Formula & Method & Remark & κ$_{AF}$ at room temperature [W/(m·K)] & Thermal diffusivity a (T = 300 K) [mm²/s] \\
\hline
amorphous (ZrO$_{2}$)$_{0.495}$(HfO$_{2}$)$_{0.258}$(TiO$_{2}$)$_{0.172}$(Lu$_{2}$O$_{3}$)$_{0.075}$ & r2SCAN+rVV10 & a learned potential made the glass; this method failed its lab check; its conductivities tend to be low & 0.901 & 0.358 \\
amorphous Si$_{0.86}$Zr$_{0.14}$O$_{0.51}$N$_{0.99}$ & r2SCAN+rVV10 & a learned potential made the glass; this method failed its lab check; its conductivities tend to be low & 1.07 & 0.520 \\
Si–Sr–Ca–O glass (22.8 at.% Si, 12.7 at.% Sr, 3.1 at.% Ca and 61.4 at.% O) & r2SCAN+rVV10 & a learned potential made the glass; this method failed its lab check; its conductivities tend to be low & 0.631 & 0.329 \\
amorphous Ge25Sb20Si7Te48 & r2SCAN+rVV10 & a learned potential made the glass; this method failed its lab check; its conductivities tend to be low & 0.142 & 0.116 \\
amorphous Ge$_{23}$Se$_{46}$S$_{31}$ (at.%) & r2SCAN+rVV10 & a learned potential made the glass; this method failed its lab check; its conductivities tend to be low & 0.138 & 0.108 \\
amorphous Si$_{0.75}$La$_{0.25}$O$_{0.46}$N$_{0.94}$ & r2SCAN+rVV10 & a learned potential made the glass; this method failed its lab check; its conductivities tend to be low & 0.827 & 0.414 \\
amorphous As$_{43}$Te$_{32}$Se$_{25}$ (at.%) & r2SCAN+rVV10 & a learned potential made the glass; this method failed its lab check; its conductivities tend to be low & 0.132 & 0.102 \\
amorphous Si58B42 oxide & r2SCAN+rVV10 & a learned potential made the glass; the cells have voids; this method failed its lab check; its conductivities tend to be low & 0.754 & 0.463 \\
amorphous Si50K25P25 oxide & r2SCAN+rVV10 & a learned potential made the glass; this method failed its lab check; its conductivities tend to be low & 0.541 & 0.321 \\
amorphous Ti74Nb20Si6 oxide & r2SCAN+rVV10 & a learned potential made the glass; this method failed its lab check; its conductivities tend to be low & 1.08 & 0.431 \\
amorphous Ge$_{30}$As$_{32}$Te$_{38}$ (at.%) & r2SCAN+rVV10 & a learned potential made the glass; this method failed its lab check; its conductivities tend to be low & 0.157 & 0.117 \\
amorphous Hf64Al36 oxynitride with 21% N & r2SCAN+rVV10 & a learned potential made the glass; this method failed its lab check; its conductivities tend to be low & 0.821 & 0.329 \\
amorphous (ZrO$_{2}$)$_{0.698}$(HfO$_{2}$)$_{0.26}$(Ta$_{2}$O$_{5}$)$_{0.042}$ & r2SCAN+rVV10 & a learned potential made the glass; this method failed its lab check; its conductivities tend to be low & 0.946 & 0.374 \\
amorphous Ge$_{17}$Sb$_{34}$Se$_{49}$ (at.%) & r2SCAN+rVV10 & a learned potential made the glass; this method failed its lab check; its conductivities tend to be low & 0.160 & 0.119 \\
amorphous Ge$_{46}$Si$_{15}$Te$_{5}$Se$_{34}$ (at.%) & r2SCAN+rVV10 & a learned potential made the glass; this method failed its lab check; its conductivities tend to be low & 0.214 & 0.147 \\
amorphous Hf$_{0.95}$Al$_{0.05}$O$_{0.79}$N$_{0.79}$ & r2SCAN+rVV10 & a learned potential made the glass; this method failed its lab check; its conductivities tend to be low & 0.804 & 0.332 \\